| compound | space group | functional | result |
|---|---|---|---|
| Ca-Sn compound CaSn₄ | Imma | r2SCAN meta-GGA | average QTAIM atomic volume of Ca 15.2 Å³; average QTAIM atomic volume of Sn 30.5 Å³ |
| C₁₄H₁₂ClNO₂ | P-1 | r2SCAN+rVV10 | average QTAIM atomic volume of C 9.9 Å³; average QTAIM atomic volume of H 5.9 Å³; average QTAIM atomic volume of O 16.6 Å³; average QTAIM atomic volume of N 13.9 Å³; average QTAIM atomic volume of Cl 30.4 Å³ |